Calculated properties

## ScCoSi in Pnma
PBEsol results
unit cell volume (Z = 4): 170.1 Å³
volume per atom: 14.17 Å³

## NaLi2YP2 in P-3m1
PBEsol+SOC results
unit cell volume: 103.3 Å³
number of formula units Z: 1

## TaFe4Pd in F-43m
MACE-MPA-0 (machine-learned potential) results
conventional cell volume: 314.9 Å³
number of formula units Z: 4
volume per atom: 13.12 Å³

## Hf3ZrO8 in I-42m
SevenNet-l3i5+D3(BJ) (machine-learned potential) results
conventional cell volume: 267.7 Å³
number of formula units Z: 2